r2SCAN run on PdBiAs (space group No. 198) finished: cell volume V (12 atoms) = 262.8 Å³, volume per atom = 21.90 Å³
r²SCAN+rVV10 run on Cs₄NaNp₃Se₈ (space group No. 166) finished: cell volume V (hexagonal axes) = 1588 Å³, number of atoms in the cell = 48
MACE-MPA-0 (machine-learned potential) run on HfZrZn (space group No. 107) finished: cell volume V = 119.9 Å³, number of atoms in the cell = 6
WC run on Na₂BaS₂ (space group No. 139) finished: cell volume V (10 atoms) = 241.7 Å³, volume per atom = 24.17 Å³
PBEsol run on BaSF6 (space group C2) finished: cell volume V = 253.3 Å³, number of atoms in the cell = 16
r2SCAN run on Hf₂ZrSb (space group No. 63) finished: cell volume V (Z = 4) = 360.5 Å³
PBE run on Mg₆S₅Se (space group No. 156) finished: cell volume V (12 atoms) = 284.0 Å³
HSEsol run on HfZrMoN₂ (space group No. 160) finished: cell volume V (hexagonal axes) = 189.9 Å³, number of atoms in the cell = 15, volume per atom = 12.66 Å³
MS-B86bl run on Ti₂P (space group No. 189) finished: cell volume V = 133.2 Å³, number of atoms in the cell = 9, volume per atom = 14.79 Å³
PBEsol run on Nb₃AsP₂ (space group No. 8) finished: cell volume V = 385.4 Å³, number of atoms in the cell = 24, volume per atom = 16.06 Å³
r2SCAN run on LaSeF (space group P-6m2) finished: cell volume V = 64.21 Å³, number of formula units Z = 1
PBEsol run on HfCd₂ (space group No. 194) finished: cell volume V (Z = 4) = 241.7 Å³